DFT results

| Crystal | Symmetry | Theory | Real part of the relative permittivity at 633 nm | Imaginary dielectric function ε2(633 nm) |
|---|---|---|---|---|
| BaMgGa3 | Cmcm | r2SCAN | 2.1 | 18 |
| DyHg2 | P6/mmm | r2SCAN | -3.4 | 19 |
| Ni7Si8 | P2/m | r2SCAN | 4.5 | 18 |
| LaSc3Al4 | Pmma | r2SCAN | -0.54 | 24 |
| Ba3Ga2Sn2 | Immm | r2SCAN | 9.2 | 15 |
| Zr2Nb3Ru | P63/mmc | r2SCAN | -9.2 | 31 |
| CaRhGe | P21/c | r2SCAN | -0.36 | 15 |
| Ag4Zn4Al | I4/mmm | r2SCAN | -20 | 19 |
| SrCuIn2 | Cmcm | r2SCAN | 0.22 | 21 |
| Ta2VB2 | P4/mbm | r2SCAN | 3.7 | 22 |
| Sr2AuZn7 | P-4m2 | r2SCAN | -17 | 14 |
| Sr2ZnSn3 | Pmm2 | r2SCAN | 7.3 | 18 |
| TiMnRu2 | Fm-3m | r2SCAN | 8.6 | 27 |
| Y4PdAu3 | Pmm2 | r2SCAN | -7.6 | 12 |
| YTiP2 | R-3m | r2SCAN | 6.8 | 12 |
| V3Rh | Immm | r2SCAN | -9.0 | 32 |
| Mg5HfAu6 | Immm | r2SCAN | -19 | 15 |
| Y8Sb3Te4S | R-3m | r2SCAN+rVV10 | 4.4 | 5.3 |
| Ni3RuB2 | C2/m | r2SCAN | -6.3 | 17 |
| Yb2FeAl3 | R-3m | r2SCAN | -4.5 | 19 |
| MgHfPt | Pnma | r2SCAN | 0.14 | 12 |
| LaCu10Ag | Pmmm | r2SCAN | -9.7 | 15 |
| Ca2Pd4Sn3Sb | P-4m2 | r2SCAN | -9.5 | 9.7 |
| Pt2ZrIn | Fm-3m | r2SCAN | 0.50 | 7.9 |
| Cr2CoRh | I4/mmm | r2SCAN | 3.6 | 28 |
| La2Ni4Cu5 | Fmmm | r2SCAN | -7.0 | 18 |
| Sc2HfRh3Ge3 | Amm2 | r2SCAN | 5.9 | 15 |